Crystal & Functional & Remark & n (λ = 1550 nm) \\
\hline
non-crystalline germanium-arsenic-selenium-sulfur (33 at.% Ge, 28 at.% As, 23 at.% Se and 16 at.% S) & r²SCAN with HSE06's shift & a learned potential made the glass & 3.063 \\
amorphous Ge33Se37S30 & r²SCAN with HSE06's shift & a learned potential made the glass & 2.302 \\
non-crystalline germanium-arsenic-tellurium (9 at.% Ge, 9 at.% As and 82 at.% Te) & r²SCAN with HSE06's shift & a learned potential made the glass & 4.677 \\
non-crystalline germanium-antimony-tellurium-sulfur (14 at.% Ge, 19 at.% Sb, 36 at.% Te and 31 at.% S) & r²SCAN with HSE06's shift & a learned potential made the glass & 3.315 \\
amorphous Ge13Te53Se34 & r²SCAN with HSE06's shift & a learned potential made the glass & 3.870 \\
non-crystalline germanium-antimony-selenium (38 at.% Ge, 24 at.% Sb and 38 at.% Se) & r²SCAN with HSE06's shift & a learned potential made the glass & 4.308 \\
amorphous Ge25Ga19Se46Te10 & r²SCAN with HSE06's shift & a learned potential made the glass & 3.081 \\
non-crystalline silver-germanium-tellurium (9 at.% Ag, 28 at.% Ge and 63 at.% Te) & r²SCAN with HSE06's shift & a learned potential made the glass & 4.831 \\
non-crystalline antimony-tellurium-selenium (17 at.% Sb, 67 at.% Te and 16 at.% Se) & r²SCAN with HSE06's shift & a learned potential made the glass & 4.760 \\
non-crystalline germanium-antimony-tellurium-selenium (12 at.% Ge, 21 at.% Sb, 17 at.% Te and 50 at.% Se) & r²SCAN with HSE06's shift & a learned potential made the glass & 3.231 \\
non-crystalline Si3Te5S2 & r²SCAN with HSE06's shift & a learned potential made the glass & 2.659 \\
non-crystalline germanium-silicon-tellurium-selenium (6 at.% Ge, 28 at.% Si, 19 at.% Te and 47 at.% Se) & r²SCAN with HSE06's shift & a learned potential made the glass & 2.371 \\